compound & symmetry & functional & rms Fermi velocity [10⁵ m/s] & ω$_{p}$,a [eV] & b-axis plasma energy ħω_p [eV] & c-axis plasma frequency [eV] \\
\hline
Bi3MgO7 & Pnma & r2SCAN meta-GGA & 1.96 & 0.83 & 2.56 & 1.02 \\
Ti3CN2 & Immm & r2SCAN meta-GGA & 6.34 & 6.30 & 6.94 & 5.44 \\
Li$_{3}$AuTl$_{2}$ & #156 & r2SCAN meta-GGA & 9.88 & 5.78 & 5.78 & 6.82 \\
Pd$_{5}$Se$_{4}$ & #14 & r2SCAN meta-GGA & 3.69 & 2.91 & 2.78 & 2.50 \\